DFT results

Task: estimate the r2SCAN, at 300 K with vibrations result for rhombohedral MoLu₆O₁₂ (R3̄).
Answer: vibrationally corrected r²SCAN volume at 300 K 12.88 Å^3/atom

Task: estimate the r2SCAN, at 300 K with vibrations result for monoclinic NbAlO₄ (C2/m).
Answer: vibrationally corrected r²SCAN volume at 300 K 11.85 Å^3/atom

Q: What does r2SCAN, at 300 K with vibrations give for Sc₂InS₄ (scandium indium sulfide) (Fd3̄m)?
A: The vibrationally corrected r²SCAN volume at 300 K is 22.96 Å^3/atom.